* SrMg22Ga6 (space group Fm-3m): r²SCAN perceptual lightness L* 89, a* value -1, yellowness (b*) -1, C* value in CIELAB color space 2
* IReTh (space group R-3m): r2SCAN+rVV10 perceptual lightness L* 68, a* value -3, yellowness (b*) 7, C* value in CIELAB color space 8
* CuGe3La2 (space group P-6m2): r²SCAN perceptual lightness L* 78, a* value 3, yellowness (b*) 4, C* value in CIELAB color space 5
* PdPt2Sr2 (space group C2/c): r²SCAN perceptual lightness L* 73, a* value 1, yellowness (b*) 3, C* value in CIELAB color space 4
* UPH (space group P-6m2): r²SCAN perceptual lightness L* 70, a* value 5, yellowness (b*) -3, C* value in CIELAB color space 6
* B3Fe5 (space group I4/mcm): r²SCAN perceptual lightness L* 78, a* value 0.00
* ZrMoP (space group P-62m): r²SCAN perceptual lightness L* 78, a* value -2, yellowness (b*) 2, C* value in CIELAB color space 2
* Zr5Sn2Ge2 (space group Cmce): r²SCAN perceptual lightness L* 73, a* value 0.00, yellowness (b*) 2, C* value in CIELAB color space 2
* MgCu4Sb (space group F-43m): r²SCAN perceptual lightness L* 83, a* value 6, yellowness (b*) 0.00, C* value in CIELAB color space 6
* Ni3As (space group I-4): r²SCAN perceptual lightness L* 78, a* value 1, yellowness (b*) 7, C* value in CIELAB color space 7
* Au6GaInSr2 (space group C2/m): r²SCAN perceptual lightness L* 84, a* value 3, yellowness (b*) -3, C* value in CIELAB color space 4
* AgMg5Pt6 (space group Immm): r²SCAN perceptual lightness L* 82, a* value -1, yellowness (b*) 4, C* value in CIELAB color space 4
* AlAu5Pd2 (space group Pbam): r²SCAN perceptual lightness L* 80, a* value 2, yellowness (b*) 5, C* value in CIELAB color space 6
* Bi2CNZr4 (space group P-3m1): r²SCAN perceptual lightness L* 76, a* value 2, yellowness (b*) 4, C* value in CIELAB color space 5
* CoFe2 (space group Cmcm): r²SCAN perceptual lightness L* 77, a* value 0.00, yellowness (b*) 2, C* value in CIELAB color space 2
* FeGa2Ta6 (space group P-62m): r²SCAN perceptual lightness L* 78, a* value 1, yellowness (b*) 3, C* value in CIELAB color space 3